Q: What does r²SCAN+U give for a (100)-oriented Ba2VO9P2 surface in C2/c (O termination above O and Ba, from the bulk band edges)?
A: The CBM depth below vacuum is 2.76 eV.

Q: What does r²SCAN+SOC give for a (11-20)-oriented In5NAs3Sb surface in R3m (4.2-Å-thick slab)?
A: The CBM depth below vacuum is 3.71 eV.

Q: What does HSE06 give for a (001)-oriented baddeleyite-type ScOF surface (O termination above F, from the bulk band edges)?
A: The CBM depth below vacuum is 2.42 eV.

Task: estimate the r2SCAN result for a (110)-oriented defect spinel Ti3Zn2O8 surface (a half-occupied layer of Ti2O4 termination above 2 O, from the bulk band edges).
Answer: CBM depth below vacuum 5.00 eV

Q: What does HSE06 give for a (001)-oriented Ti2Ca3O7 surface in I4/mmm (O termination above Ca, from the bulk band edges)?
A: The CBM depth below vacuum is 2.09 eV.

Task: estimate the r²SCAN+rVV10 result for a (100)-oriented CsSCN surface in Pnma (S termination above C (out of CsC), N, Cs (out of CsC) and S, from the bulk band edges).
Answer: CBM depth below vacuum 2.53 eV

Q: What does HSE06 give for a (110)-oriented AlCuSeS surface in I2_12_12_1 (CuAlS2 termination above CuAlSe2, from the bulk band edges)?
A: The CBM depth below vacuum is 3.54 eV.

Task: estimate the r2SCAN result for the (101) surface of MgGeP2 in I-42d (ending in half a plane of P over Mg, from the bulk band edges).
Answer: CBM depth below vacuum 3.18 eV